DFT results

Crystal & Space group & System & Theory & Remark & Result \\
\hline
C$_{15}$H$_{16}$O$_2$ & P2$_1$, #4 & - & r²SCAN+rVV10 shifted to the HSE06 gap & - & n(589 nm) at 24° from c 1.67; refractive index at 589 nm in a direction 38° from the a axis 1.70; refractive index for 589 nm light polarised parallel to the b-axis 1.71 \\
Sr2NbWN5 & Cmc21 & at 300 K & r2SCAN & - & frequency at which the normalised accumulated lattice thermal conductivity for 100 nm crystallites reaches 50% 81 cm⁻¹; frequency at which the normalised accumulated lattice thermal conductivity for 100 nm crystallites reaches 90% 190 cm⁻¹ \\
Mg$_3$Te$_2$Se & Cc, #9 & selenium vacancy defect & DD-RSH-CAM & - & (0/2+) level relative to the valence band maximum 2.04 eV; (0/2+) level's depth below the conduction band minimum 1.89 eV; acceptor ionization energy (-/0) 3.40 eV; (-/0) level's depth below the conduction band minimum 0.53 eV; (2-/-) level relative to the valence band maximum 3.88 eV; (2-/-) level's depth below the conduction band minimum 0.05 eV \\
BaCu4F12 & Im-3m & - & r2SCAN & - & reflectance at 450 nm 24 %; reflectance at 550 nm 31 %; reflectance at 633 nm 22 %; reflectance at 650 nm 22 % \\
NaEr(PO$_4$)F & C2/m, #12 & - & r2SCAN & - & shear elastic modulus 56.7 GPa; E-modulus 147 GPa; transverse contraction ratio 0.30; theoretical density 5.38 g cm⁻³; bulk modulus B 122 GPa; universal anisotropy factor A$_U$ 1.5 \\
Tl$_2$SnClF$_5$ & I4mm, #107 & - & r²SCAN+rVV10 & - & electric field gradient V$_{zz}$ at Tl -7.36 ×10²¹ V/m²; EFG asymmetry parameter η at the Tl site 0.07; electric field gradient V$_{zz}$ at Sn -0.87 ×10²¹ V/m²; EFG asymmetry parameter η at the Sn site 0.00; electric field gradient V$_{zz}$ at Cl 13.4 ×10²¹ V/m²; EFG asymmetry parameter η at the Cl site 0.00 \\
Ba$_3$GdFe$_2$O$_9$ & P3m1, #156 & - & r²SCAN+U & - & mean Bader atomic volume of barium 22.7 Å^3; mean Bader atomic volume of gadolinium 13.4 Å^3; mean Bader atomic volume of iron 6.6 Å^3; mean Bader atomic volume of oxygen 13.2 Å^3 \\
NH$_4$NaLi$_2$Lu$_3$Be$_2$F$_{17}$ & R3, #146 & - & r2SCAN & - & formation enthalpy -3.22 eV per atom \\
SmCu2Ge2 & I4/mmm & - & r2SCAN & - & electric field gradient V$_{zz}$ at Cu -1.00 ×10²¹ V/m²; EFG asymmetry parameter η at the Cu site 0.00; absolute value of the nuclear quadrupole coupling constant of copper 5.30 MHz; highest zero-field quadrupole resonance frequency of the Cu nuclei 2.65 MHz; electric field gradient V$_{zz}$ at Ge 6.35 ×10²¹ V/m²; EFG asymmetry parameter η at the Ge site 0.00 \\
Ba$_2$Au$_3$GaSb$_4$ & P$\bar{4}$m2, #115 & - & r²SCAN+rVV10 & - & ε″ (interband, 3 eV) 15; ε″ (interband, 5 eV) 6.6 \\
MgCu$_{14}$Ga & Amm2, #38 & - & r2SCAN & - & DOS at E$_F$ 0.32 per eV per atom \\
baddeleyite-type HfO$_2$ & - & scandium–nitrogen complex ($\mathrm{Sc_{Hf}}$–$\mathrm{N_{O}}$) & HSE06 & shallow levels aren't counted & minimum stable charge -2 e \\
C$_{10}$H$_{16}$N$_4$O$_4$ & P2$_1$/c, #14 & - & DSH & - & calculated band gap 7.11 eV \\
BiGaSe & P3m1 & - & r²SCAN+rVV10 & - & average volume per atom 27.9 Å3/atom \\
BaW2TeO9 & P21 & - & r2SCAN & - & electric field gradient V$_{zz}$ at Ba 9.31 ×10²¹ V/m²; EFG asymmetry parameter η at the Ba site 0.09; absolute value of the nuclear quadrupole coupling constant of barium 53.2 MHz; highest zero-field quadrupole resonance frequency of the Ba nuclei 26.6 MHz; electric field gradient V$_{zz}$ at Te -45.6 ×10²¹ V/m²; EFG asymmetry parameter η at the Te site 0.19 \\
Sn$_3$SiO$_8$ & R$\bar{3}$, #148 & - & rigid-ion Morse (force field) & - & average volume per atom 10.3 Å3/atom \\
Ac$_2$MgGa$_7$ & P$\bar{4}$m2, #115 & - & r2SCAN & - & density of states at the Fermi energy including spin-orbit interaction 0.26 per eV per atom \\
RbNaPdSb$_2$ & Cmcm, #63 & 121Sb Mössbauer spectroscopy & r²SCAN+rVV10 & - & Sb isomer shift relative to InSb -0.33 mm/s; Sb quadrupole coupling constant -12.23 mm/s; electric field gradient V$_{zz}$ at Sb 27.9 ×10²¹ V/m²; EFG asymmetry parameter η at the Sb site 0.07 \\
AuZn$_7$ & Fm$\bar{3}$m, #225 & - & r2SCAN & - & Drude plasma energy ħΩ_p 8.84 eV; r.m.s. Fermi speed 11.8 ×10⁵ m/s; ρ$_{0λ}$ product 8.07 ×10⁻¹⁶ Ω m² \\
Fe$_2$AlSi & P4/mmm, #123 & - & r²SCAN + SOC & - & μ₀M_spin 0.11 T \\
La$_3$Zn$_9$Ga$_2$ & Immm, #71 & - & r2SCAN & - & shortest Zn–Zn bond length 2.54 angstrom; nearest-neighbour Zn–Ga distance 2.55 angstrom; nearest-neighbour La–Zn distance 3.13 angstrom \\
La4PtAl12 & Im-3m & - & r2SCAN & - & number of 3p electrons per aluminum atom in filled states 2.0; band center ε_3p − E$_F$ of occupied Al states -3.00 eV \\
Be$_3$AlH$_9$ & Cc, #9 & - & r²SCAN shifted to the HSE06 gap & - & direct-transition absorption onset at α = 1 × 10⁴ cm⁻¹ 6.14 eV; calculated offset of the absorption onset above the band gap 0.84 eV; direct-transition absorption onset at α = 10 × 10⁴ cm⁻¹ 6.56 eV; absorption coefficient at 589 nm from direct transitions 0.00 per μm; ideal solar cell efficiency η (thickness L = 0.5 μm, direct absorption) 0.0 % \\
SmH$_2$I & R$\bar{3}$m, #166 & - & r²SCAN+rVV10 & 4f levels left out & energy above hull (E$_{hull}$) 0.0 meV/atom; theoretical density 6.21 g cm⁻³; formation enthalpy with spin-orbit coupling -1.071 eV per atom \\